Calculated properties

compound; symmetry; theory; remark; energy relative to the P6̄ ordering [meV atom⁻¹]
Zr3IrCoNiAl3; P-62m; vdW-DF-C09; doubtful: it includes the strain energy of another functional's geometry; 1.587